Calculations on WInO₄ [Cmmm, #65] with r2SCAN+rVV10 yield a cell volume V (12 atoms) of 143.3 Å³. With LDA, we obtain for hexagonal rhodium monoboride a cell volume V of 39.26 Å³ and a number of atoms in the cell of 4. With r²SCAN, we obtain for B2 PdAl [Pm-3m] a unit-cell volume of 28.42 Å³, a number of formula units Z of 1 and a volume per atom of 14.21 Å³. Calculations on Th₂UPt₇ [I4/mmm, #139] with r²SCAN yield a cell volume (20 atoms) of 395.4 Å³. With GGA-PBEsol, we obtain for hafnium silicon telluride [P4/nmm, #129] a cell volume of 126.2 Å³ and a number of atoms in the cell of 6. With r2SCAN+U, we obtain for CoSi₂O₆ [C2, #5] a unit cell volume (18 atoms) of 244.1 Å³ and a volume per atom of 13.56 Å³. Calculations on SnGeC4 [P3m1] with GGA-PBEsol yield a unit-cell volume of 68.49 Å³, a number of atoms in the cell of 6 and a volume per atom of 11.41 Å³. Calculations on PtAu2Zn3 [P4/mmm] with HISS yield a volume of the conventional unit cell of 91.44 Å³, a number of atoms in the cell of 6 and a volume per atom of 15.24 Å³. Calculations on BaSrLa₄Ca₂O₁₀ [I422, #97] with r2SCAN+D3(BJ)-ATM yield a unit cell volume of 587.7 Å³ and a number of atoms in the cell of 36. Calculations on discandium trisulfide [C2/m, #12] with PET-OMat-S (machine-learned potential) yield a unit cell volume of 430.8 Å³, a number of atoms in the cell of 20 and a volume per atom of 21.54 Å³. With r²SCAN, we obtain for Sr3Nb2As4 [P21/m] a volume of the conventional unit cell (36 atoms) of 960.8 Å³. Calculations on CdVO₃Cl [Pnma, #62] with r2SCAN+rVV10 yield a cell volume of 385.7 Å³, a number of formula units Z of 4 and a volume per atom of 16.07 Å³. Calculations on Cs₄AsH [C2/c, #15] with r2SCAN+rVV10 yield a unit cell volume of 952.8 Å³ and a number of formula units Z of 4. With r²SCAN, we obtain for Rh₃In₄Ge₃ [R-3m, #166] a volume of the unit cell (hexagonal axes) of 1130 Å³, a number of atoms in the cell of 60 and a volume per atom of 18.83 Å³. Calculations on GaAl₂AsSb₂ [P3m1, #156] with GGA-PBEsol yield a unit cell volume of 160.7 Å³, a number of formula units Z of 1 and a volume per atom of 26.78 Å³. With GGA-PBEsol, we obtain for HfTaC [R3m, #160] a conventional cell volume (hexagonal axes, Z = 3) of 132.3 Å³. Calculations on AcPtGeO₆ [P312, #149] with r²SCAN yield a cell volume of 123.4 Å³ and a number of atoms in the cell of 9. With r²SCAN, we obtain for KCu3Cd(CN)6 [P312] a unit-cell volume (Z = 1) of 318.6 Å³ and a volume per atom of 18.74 Å³. With r²SCAN, we obtain for Bi₂TeO₆ [P2₁2₁2₁, #19] a volume of the unit cell of 544.3 Å³, a number of atoms in the cell of 36 and a volume per atom of 15.12 Å³. Calculations on CsRbSiSe2S [C2/m] with r2SCAN+rVV10 yield a unit cell volume (Z = 4) of 800.6 Å³. With GGA-PBE, we obtain for LaVBi₃ [Pbcm, #57] a volume of the conventional unit cell of 571.8 Å³ and a number of atoms in the cell of 20. Calculations on gamma′-TaCo₃ with OFR2 yield a unit cell volume of 46.28 Å³, a number of atoms in the cell of 4 and a volume per atom of 11.57 Å³. With r²SCAN, we obtain for CsFe3Te3 [P-3] a cell volume (Z = 2) of 405.9 Å³. Calculations on LaIr₂ [Fd-3m, #227] with r²SCAN yield a conventional cell volume (24 atoms) of 456.2 Å³.